orthorhombic HfO2 (Pca21), Hf-site Ru (Ru_Hf) by DFT-HSE06 → transition level above valence band (+2/+1) 0.45 eV, transition level below conduction band (+2/+1) 5.64 eV, transition level above valence band (+1/0) 1.78 eV, transition level below conduction band (+1/0) 4.30 eV, transition level above valence band (0/-1) 2.57 eV, transition level below conduction band (0/-1) 3.51 eV
tetragonal Ga2In6Mg3 (I4/mmm) by DFT-r2SCAN → states at the Fermi level 0.31 per eV per atom